First-principles data

Task: estimate the DD-RSH-CAM result for a Zr-on-Sr antisite defect in tetragonal perovskite strontium zirconate (remark: further charges may be stable; The perfect crystal gains by a distortion that a defect or a carrier set off in another calculation, so it is probably unstable at 0 K, and these numbers are for the undistorted form).
Answer: ε(+2/+1) − E$_v$ 5.29 eV, E$_c$ − ε(+2/+1) 1.19 eV, ε(+1/0) − E$_v$ 5.83 eV and E$_c$ − ε(+1/0) 0.66 eV